{"formula": "amorphous Si3N4", "case": "interstitial Ti", "xc": "HSE06 hybrid DFT", "remark": "this method missed its lab check in oxides; a learned potential made the glass", "site-to-site standard deviation of the vertical transition level (+3 → +2) relative to the valence band maximum [eV]": 0.56, "site-to-site standard deviation of the vertical transition level (+2 → +3) relative to the valence band maximum [eV]": 0.45, "site-to-site standard deviation of the vertical transition level (+1 → +2) relative to the valence band maximum [eV]": 0.65, "site-to-site standard deviation of the vertical transition level (+1 → 0) relative to the valence band maximum [eV]": 0.38, "site-to-site standard deviation of the vertical transition level (0 → +1) relative to the valence band maximum [eV]": 0.25}